First-principles data

Al<sub>4</sub>GaNi<sub>2</sub> [#166]; r2SCAN meta-GGA; unit cell volume (hexagonal axes) 328.9 Å³; number of atoms in the cell 21; volume per atom 15.66 Å³
rhombohedral GeSe; DFT (PBE); unit cell volume (hexagonal axes) 141.6 Å³; number of formula units Z 3
Cr3IrB3 [Cmcm]; r2SCAN meta-GGA; volume of the conventional unit cell 276.1 Å³; number of formula units Z 4
fcc Fe [#225]; DFT (PBEsol) (remark: not the ground state; doubtful); conventional cell volume 39.56 Å³; number of atoms in the cell 4
Hg<sub>2</sub>Rb<sub>3</sub>F<sub>9</sub> [#164]; r2SCAN meta-GGA; unit cell volume 257.6 Å³; number of formula units Z 1
CuCo<sub>3</sub> [#47]; EAM (force field); unit cell volume 45.21 Å³; number of atoms in the cell 4
GdMnFeO5 [Pbam]; r2SCAN meta-GGA; cell volume (Z = 4) 359.0 Å³
VNa<sub>3</sub>O<sub>4</sub> [#31]; r2SCAN meta-GGA; unit cell volume (16 atoms) 235.0 Å³
Ir [#166]; r2SCAN meta-GGA; volume of the conventional unit cell (hexagonal axes) 128.2 Å³; number of atoms in the cell 9
In<sub>6</sub>Ir<sub>4</sub>Sr [#121]; PET-OMat-S (machine-learned potential); cell volume (Z = 2) 500.9 Å³
ZrAgCsTe<sub>3</sub> [#36]; r²SCAN+rVV10; conventional cell volume (Z = 4) 802.3 Å³
TiHfSi [#129]; PET-MAD-S 1.6 (machine-learned potential); volume of the conventional unit cell (6 atoms) 103.1 Å³